Computed values

## orthorhombic CuZn3InS5 (C2221), temperature: 300, grain: 20
HSE06 hybrid DFT results
BTE-calculated κ_latt in the direction of easiest heat flow at room temperature (DFT-HSE06): 13.67 W/(m·K)
average lattice thermal conductivity without isotope scattering at room temperature from the Boltzmann transport equation using HSE06: 12.35 W/(m·K)
fraction of the scattering of heat-carrying phonons arising from four-phonon (4ph) processes in an HSE06 Boltzmann transport calculation at room temperature: 15.3 %
Λ at κ_cum/κL = 0.5 (HSE06 phonon BTE, 300 K): 256.0 nm
κph(300 K) along a from HSE06 Boltzmann transport calculations: 10.31 W/(m·K)
HSE06 phonon thermal conductivity in the b direction at room temperature from Boltzmann transport theory: 12.59 W/(m·K)

## orthorhombic ordered Cs0.5Rb1.5Se (Pmc21), at a temperature of 300 K
r2SCAN+rVV10 results
intragrain lattice thermal conductivity along a for a grain size of 100 nm: 0.42 W/(m·K)
grain-interior phonon thermal conductivity parallel to b at 100 nm grain size: 0.48 W/(m·K)
intragrain lattice thermal conductivity along c for a grain size of 100 nm: 0.39 W/(m·K)

## Y2Ag2Al3 (C2/m)
r2SCAN meta-GGA results
elastic tensor component C46: -1.5 GPa

## hexagonal LiBa3Ir2O9 (P63/mmc)
HSE06 hybrid DFT results
calculated band gap: 0.3 eV